At the hybrid DFT (HSE06) level, S vacancy in Ag2MgSnS4 (I-4) (remark: further charges may be stable) shows a trap level E_t − E_v (+/2+) of 0.48 eV, a trap depth E_c − E_t (+/2+) of 1.44 eV, a trap level E_t − E_v (0/+) of 0.50 eV and a trap depth E_c − E_t (0/+) of 1.43 eV. At the DFT (r2SCAN) level, Ti₆ZnTe₂ (P6̄2m) shows an average volume per atom of 17.9 Å^3/atom. At the DFT (r2SCAN) level, GdCuSn (P63mc) shows a total magnetic moment per atom of 0.00 μ_B/atom. At the PET-OMAD-S (machine-learned potential) level, NbRuMo2 (P4/mmm) shows an average volume per atom of 15.4 Å^3/atom. At the r2SCAN+rVV10 level, BaAl₂Se₄ (Cccm) (at 300 kelvin) shows a κ_L ∥ a (within one 100 nm grain) of 3.1 W/mK, a lattice thermal conductivity κ_L of an individual 100 nm crystallite along the b axis of 1.4 W/mK and a single-grain lattice thermal conductivity κ_l (c axis, 100 nm grain) of 1.1 W/mK. According to hybrid DFT (HSE06), N on S's site in SrAl2S4 (Fddd) (site 32h at 0.01 0.35 0.5) has a trap level E_t − E_v (-/0) of 1.45 eV and a trap depth E_c − E_t (-/0) of 3.36 eV. According to r2SCAN+rVV10, C₅H₈N₄OS (P2₁/c) has an oxygen electric field gradient (V_zz) of -13.5 ×10²¹ V/m², an O quadrupolar asymmetry parameter η_Q of 0.52, a magnitude of the O quadrupole coupling constant of 8.37 MHz, a highest nuclear quadrupole resonance frequency of oxygen of 2.40 MHz, a sulfur electric field gradient (V_zz) of 17.4 ×10²¹ V/m² and a S quadrupolar asymmetry parameter η_Q of 0.84. At the r2SCAN+rVV10 and r2SCAN level, BiCu₂AlSe₄ (I4̄2m) shows a frequency of the most intense Raman mode of 170 cm-1, an integrated intensity of the strongest Raman line as a percentage of the total of 36, an absolute Raman efficiency of the dominant peak of 9200 ×10⁻⁹ per cm per sr, a total Raman scattering efficiency S of 25000 ×10⁻⁹ per cm per sr and an average electronic permittivity ε_el of 9.73. At the r2SCAN+rVV10 level, Sn₂TaS₂ (P6₃/mmc) shows an ε_2 at 3 eV excluding the intraband (Drude) term of 12 and an ε_2 at 5 eV excluding the intraband (Drude) term of 8.7. According to hybrid DFT (HSE06), UI₃Br (Cmcm) has a calculated bandgap of 2.49 eV. At the DFT (r2SCAN) level, BaZnAsH (P3m1) shows a calculated bandgap of 1.42 eV. According to r2SCAN+rVV10, TlBaAsS₄ (P2₁/m) has a thallium phonon band centre of 40 cm-1, a barium phonon band centre of 83 cm-1, an arsenic phonon band centre of 226 cm-1 and a sulfur phonon band centre of 213 cm-1.